Sc-Pt-Cu compound ScPt₂Cu (I4/mmm) / PET-MAD-S 1.6 (machine-learned potential) / conventional cell volume (8 atoms): 122.0 Å³
FePtB2 (I-4m2) / DFT-PBEsol / unit cell volume (16 atoms): 146.8 Å³
Y3ScGeBiS2 (Pm) / optB88-vdW / unit-cell volume: 192.1 Å³ / number of atoms in the cell: 8
LaVZn2 (P4/mmm) / DFT-PBEsol (remark: not the ground state) / volume of the unit cell (Z = 1): 75.00 Å³
RbAsSe2 (P21/c) / r2SCAN+rVV10 / cell volume V (16 atoms): 543.2 Å³
L12 Ni₃Fe / DFT-PBE / conventional cell volume: 44.41 Å³ / number of formula units Z: 1
manganese boride Mn₂B (I4/mcm) / r2SCAN+rVV10 / unit-cell volume (12 atoms): 102.1 Å³ / volume per atom: 8.507 Å³
TiOF₂ (P4/mmm) / DFT (LDA) / conventional cell volume: 54.20 Å³ / number of atoms in the cell: 4 / volume per atom: 13.55 Å³
Y-Fe-Be compound YFe₂Be₂ (I4/mmm) / DFT-r2SCAN / volume of the conventional unit cell: 138.1 Å³ / number of formula units Z: 2
NbIrAgAl (F-43m) / PET-OMat-S (machine-learned potential) / cell volume: 260.0 Å³ / number of atoms in the cell: 16
ZnGeO₃ (Amm2) / DFT (LDA) / conventional cell volume: 137.2 Å³ / number of atoms in the cell: 10
Tc-Mn-Ir compound TcMnIr₂ (Pmma) / DFT-PBEsol / volume of the unit cell: 213.0 Å³ / number of atoms in the cell: 16 / volume per atom: 13.31 Å³
KLiH₂Se₂ (P4̄m2) / RPBE+D3 / conventional cell volume (6 atoms): 136.9 Å³ / volume per atom: 22.81 Å³
beryllium cobalt oxide BeCo₂O₄ (Fd3̄m) / DFT-r2SCAN / unit-cell volume: 451.4 Å³ / number of atoms in the cell: 56 / volume per atom: 8.060 Å³
strontium lead titanium oxide Sr₂PbTiO₆ (P4/mmm) / SevenNet-l3i5 (machine-learned potential) / unit cell volume: 139.4 Å³ / number of atoms in the cell: 10 / volume per atom: 13.94 Å³
GaB₂As₃ (P6₃mc) / DFT-r2SCAN / unit cell volume: 198.2 Å³ / number of atoms in the cell: 12 / volume per atom: 16.51 Å³